First-principles data

orthorhombic K2Cu2Te5 in Cmcm by r2SCAN+rVV10 => zz component of the K electric-field-gradient tensor in its principal axis system 0.44 ×10²¹ V/m², asymmetry parameter η of the K EFG tensor 0.33, K quadrupolar coupling constant CQ (absolute value) 0.645 MHz, frequency of the uppermost K NQR line 0.328 MHz, zz component of the Cu electric-field-gradient tensor in its principal axis system 4.85 ×10²¹ V/m², asymmetry parameter η of the Cu EFG tensor 0.41
monoclinic CoFeS4 in P2/m by r2SCAN => zz component of the Co electric-field-gradient tensor in its principal axis system 3.63 ×10²¹ V/m², asymmetry parameter η of the Co EFG tensor 0.80, Co quadrupolar coupling constant CQ (absolute value) 36.9 MHz, frequency of the uppermost Co NQR line 7.37 MHz, zz component of the Fe electric-field-gradient tensor in its principal axis system -1.55 ×10²¹ V/m², asymmetry parameter η of the Fe EFG tensor 0.86
orthorhombic Pt4SnSb3 in Pmm2 by r2SCAN => zz component of the Sn electric-field-gradient tensor in its principal axis system 7.37 ×10²¹ V/m², asymmetry parameter η of the Sn EFG tensor 0.07
triclinic AcPa9O20 in P-1 by r2SCAN => zz component of the Ac electric-field-gradient tensor in its principal axis system -4.20 ×10²¹ V/m², asymmetry parameter η of the Ac EFG tensor 0.94
rhombohedral YBiO3 in R-3 by r2SCAN => zz component of the Y electric-field-gradient tensor in its principal axis system 3.00 ×10²¹ V/m², asymmetry parameter η of the Y EFG tensor 0.00, zz component of the Bi electric-field-gradient tensor in its principal axis system -38.2 ×10²¹ V/m², asymmetry parameter η of the Bi EFG tensor 0.00, Bi quadrupolar coupling constant CQ (absolute value) 390 MHz, frequency of the uppermost Bi NQR line 65.0 MHz
hexagonal TiCrSi in P-62m by r2SCAN => zz component of the Ti electric-field-gradient tensor in its principal axis system 1.39 ×10²¹ V/m², asymmetry parameter η of the Ti EFG tensor 0.11, Ti quadrupolar coupling constant CQ (absolute value) 8.30 MHz, frequency of the uppermost Ti NQR line 1.78 MHz, zz component of the Cr electric-field-gradient tensor in its principal axis system 3.70 ×10²¹ V/m², asymmetry parameter η of the Cr EFG tensor 0.03
monoclinic Na3AlCr2S6 in C2/m by r2SCAN => zz component of the Al electric-field-gradient tensor in its principal axis system 0.27 ×10²¹ V/m², asymmetry parameter η of the Al EFG tensor 0.05, Al quadrupolar coupling constant CQ (absolute value) 0.943 MHz, frequency of the uppermost Al NQR line 0.283 MHz, zz component of the Cr electric-field-gradient tensor in its principal axis system 0.69 ×10²¹ V/m², asymmetry parameter η of the Cr EFG tensor 0.03
tetragonal Hf2NiRuSb2 in I-42d by r2SCAN => zz component of the Sb electric-field-gradient tensor in its principal axis system -6.92 ×10²¹ V/m², asymmetry parameter η of the Sb EFG tensor 0.99, Sb quadrupolar coupling constant CQ (absolute value) 90.9 MHz, frequency of the uppermost Sb NQR line 24.1 MHz
Hf4CuSi4 in C2/m by r2SCAN => zz component of the Cu electric-field-gradient tensor in its principal axis system -3.02 ×10²¹ V/m², asymmetry parameter η of the Cu EFG tensor 0.06, Cu quadrupolar coupling constant CQ (absolute value) 16.0 MHz, frequency of the uppermost Cu NQR line 8.03 MHz
tetragonal HfTi2Rh in P4/mmm by r2SCAN => zz component of the Hf electric-field-gradient tensor in its principal axis system 11.2 ×10²¹ V/m², asymmetry parameter η of the Hf EFG tensor 0.00, Hf quadrupolar coupling constant CQ (absolute value) 912 MHz, frequency of the uppermost Hf NQR line 196 MHz, zz component of the Ti electric-field-gradient tensor in its principal axis system 0.51 ×10²¹ V/m², asymmetry parameter η of the Ti EFG tensor 0.00
monoclinic Ba2In2As2P in C2/m by r2SCAN+rVV10 => zz component of the Ba electric-field-gradient tensor in its principal axis system -5.97 ×10²¹ V/m², asymmetry parameter η of the Ba EFG tensor 0.28, Ba quadrupolar coupling constant CQ (absolute value) 34.1 MHz, frequency of the uppermost Ba NQR line 17.3 MHz, zz component of the In electric-field-gradient tensor in its principal axis system -5.11 ×10²¹ V/m², asymmetry parameter η of the In EFG tensor 0.47
orthorhombic VMoPt4 in Pmmm by r2SCAN => zz component of the V electric-field-gradient tensor in its principal axis system 3.35 ×10²¹ V/m², asymmetry parameter η of the V EFG tensor 0.27, V quadrupolar coupling constant CQ (absolute value) 4.21 MHz, frequency of the uppermost V NQR line 0.895 MHz, zz component of the Mo electric-field-gradient tensor in its principal axis system -2.59 ×10²¹ V/m²
orthorhombic LuCoC2 in Amm2 by r2SCAN => zz component of the Lu electric-field-gradient tensor in its principal axis system 2.57 ×10²¹ V/m², asymmetry parameter η of the Lu EFG tensor 0.19, Lu quadrupolar coupling constant CQ (absolute value) 217 MHz, frequency of the uppermost Lu NQR line 46.2 MHz, zz component of the Co electric-field-gradient tensor in its principal axis system 7.62 ×10²¹ V/m², asymmetry parameter η of the Co EFG tensor 0.19
tetragonal CaNiGeH in P4/nmm by r2SCAN => zz component of the H electric-field-gradient tensor in its principal axis system -0.09 ×10²¹ V/m², asymmetry parameter η of the H EFG tensor 0.00, H quadrupolar coupling constant CQ (absolute value) 0.0060 MHz, frequency of the uppermost H NQR line 0.0045 MHz
triclinic C16H16CuN2O5 in P-1 by r2SCAN+rVV10 => zz component of the Cu electric-field-gradient tensor in its principal axis system -11.7 ×10²¹ V/m², asymmetry parameter η of the Cu EFG tensor 0.40, Cu quadrupolar coupling constant CQ (absolute value) 62.2 MHz, frequency of the uppermost Cu NQR line 31.9 MHz
tetragonal Ni9Ga2Al in P4/mmm by r2SCAN => zz component of the Ga electric-field-gradient tensor in its principal axis system 0.14 ×10²¹ V/m², asymmetry parameter η of the Ga EFG tensor 0.00, Ga quadrupolar coupling constant CQ (absolute value) 0.569 MHz, frequency of the uppermost Ga NQR line 0.284 MHz, zz component of the Al electric-field-gradient tensor in its principal axis system -0.09 ×10²¹ V/m², asymmetry parameter η of the Al EFG tensor 0.00
trigonal Sr2CdBr6 in P-3 by r2SCAN+rVV10 => zz component of the Sr electric-field-gradient tensor in its principal axis system 1.52 ×10²¹ V/m², asymmetry parameter η of the Sr EFG tensor 0.00, Sr quadrupolar coupling constant CQ (absolute value) 11.2 MHz, frequency of the uppermost Sr NQR line 1.87 MHz, zz component of the Cd electric-field-gradient tensor in its principal axis system 5.07 ×10²¹ V/m², asymmetry parameter η of the Cd EFG tensor 0.00
Sm3CuSnS7 in P63 by r2SCAN => zz component of the Cu electric-field-gradient tensor in its principal axis system 9.03 ×10²¹ V/m², asymmetry parameter η of the Cu EFG tensor 0.00, Cu quadrupolar coupling constant CQ (absolute value) 48.0 MHz, frequency of the uppermost Cu NQR line 24.0 MHz, zz component of the Sn electric-field-gradient tensor in its principal axis system -2.95 ×10²¹ V/m², asymmetry parameter η of the Sn EFG tensor 0.00
tetragonal AcMgZn2In in I-4m2 by r2SCAN => zz component of the Ac electric-field-gradient tensor in its principal axis system 15.2 ×10²¹ V/m², asymmetry parameter η of the Ac EFG tensor 0.00, zz component of the Mg electric-field-gradient tensor in its principal axis system -0.97 ×10²¹ V/m², asymmetry parameter η of the Mg EFG tensor 0.00, Mg quadrupolar coupling constant CQ (absolute value) 4.69 MHz, frequency of the uppermost Mg NQR line 1.41 MHz
orthorhombic CsCuBeS2 in Cmme by r2SCAN => zz component of the S electric-field-gradient tensor in its principal axis system 3.55 ×10²¹ V/m², asymmetry parameter η of the S EFG tensor 0.36, S quadrupolar coupling constant CQ (absolute value) 5.96 MHz, frequency of the uppermost S NQR line 3.05 MHz
hexagonal Rb3NaIr2O9 in P63/mmc by r2SCAN => zz component of the Na electric-field-gradient tensor in its principal axis system 0.29 ×10²¹ V/m², asymmetry parameter η of the Na EFG tensor 0.00, Na quadrupolar coupling constant CQ (absolute value) 0.730 MHz, frequency of the uppermost Na NQR line 0.365 MHz
MnPd7As2Te2 in I4/mmm by r2SCAN => zz component of the As electric-field-gradient tensor in its principal axis system -8.36 ×10²¹ V/m², asymmetry parameter η of the As EFG tensor 0.00, As quadrupolar coupling constant CQ (absolute value) 62.9 MHz, frequency of the uppermost As NQR line 31.4 MHz, zz component of the Te electric-field-gradient tensor in its principal axis system -14.3 ×10²¹ V/m², asymmetry parameter η of the Te EFG tensor 0.00
monoclinic Y6SiSe2S3 in C2/m by r2SCAN => zz component of the Si electric-field-gradient tensor in its principal axis system 0.16 ×10²¹ V/m², asymmetry parameter η of the Si EFG tensor 0.69, zz component of the Se electric-field-gradient tensor in its principal axis system 1.81 ×10²¹ V/m², asymmetry parameter η of the Se EFG tensor 0.10
hexagonal La3TiBi5 in P63/mcm by r2SCAN+rVV10 => zz component of the La electric-field-gradient tensor in its principal axis system 2.59 ×10²¹ V/m², asymmetry parameter η of the La EFG tensor 0.95, La quadrupolar coupling constant CQ (absolute value) 12.9 MHz, frequency of the uppermost La NQR line 2.49 MHz, zz component of the Ti electric-field-gradient tensor in its principal axis system -3.47 ×10²¹ V/m², asymmetry parameter η of the Ti EFG tensor 0.00